Compound & Space group & Case & Functional & Remark & Result \\
\hline
TiPt₂Zn₂Ga & Pmc2₁ & - & r2SCAN & - & average Bader volume per Ti atom 10.1 Å³; average Bader volume per Pt atom 22.1 Å³; average Bader volume per Zn atom 12.6 Å³; average Bader volume per Ga atom 12.7 Å³ \\
Pb₂TiSiO₆ & P4/mmm & - & vdW-DF-C09 & doubtful: it includes the strain energy of another functional's geometry & enthalpy of formation -2.34 eV atom⁻¹ \\
TbP₅O₁₄ & P2₁/c & - & HSE06 & 4f levels left out & calculated min. direct gap 7.53 eV \\
GdSbTe₃ & R3m & - & r2SCAN+rVV10 & - & interlayer sliding barrier 3.67 meV/Å^2 \\
Zr₆NiGa₂ & P-62m & - & r2SCAN & - & electric field gradient (EFG) Vzz at nickel nuclei 9.30 ×10²¹ V/m²; asymmetry parameter of the electric field gradient at Ni 0.00; magnitude of the Ni quadrupole coupling constant 36.4 MHz; highest NQR transition frequency for Ni 18.2 MHz; electric field gradient (EFG) Vzz at gallium nuclei 9.36 ×10²¹ V/m²; asymmetry parameter of the electric field gradient at Ga 0.00 \\
Sr₄In₆O₁₂Te & I-43m & - & MACE-MPA-0 (machine-learned potential) & - & lowest optical-branch frequency at the BZ center (negative for an imaginary mode) 25.69 cm-1 \\
Cs₂SnCl₂At₂ & I4/mmm & Bi-for-Sn substitution, 1 out of 5 & SG4 & doubtful: it includes the strain energy of another functional's geometry & substitution energy 1.29 eV \\
Y₃Ge₇(010) & Cmmm & outermost layer 2 Ge, subsurface YGe & r2SCAN & - & E_vac − EF 4.65 eV \\
C14H12ClNO2S & P-1 & - & r2SCAN+rVV10 shifted to the HSE06 gap & - & long-wavelength refractive index 1.82; electronic part of the relative permittivity (εel) 3.32; index of refraction n for 589 nm light 1.88; optical birefringence (λ → ∞) 0.187; birefringence value (Δn) at λ = 589 nm 0.200; Vd 19 \\
MgMn₃CrO₈ & Cm & - & r2SCAN+U & - & E(VB) − E(VB−1) in the spin channel of the valence-band maximum 0.96 eV \\
La3SnTe2 & Immm & - & r2SCAN+rVV10 & - & single-crystal elastic constant C11 95.3 GPa; single-crystal elastic constant C12 13.2 GPa; single-crystal elastic constant C13 58.7 GPa; single-crystal elastic constant C22 147 GPa; single-crystal elastic constant C23 12.9 GPa; single-crystal elastic constant C33 91.4 GPa \\
KNbSi2O7 & P4bm & - & HSE06 & - & calculated band-gap energy 5.27 eV \\